DFT results

With MACE-MPA-0 (machine-learned potential), we obtain for CsKMnF2Cl4 (#119) (remark: doubtful: the cell and its end members may not have kept one structure) a mixing enthalpy with respect to I4/mmm Cs2MnF2Cl4 and I4/mmm K2MnF2Cl4 of 11.30 meV atom⁻¹.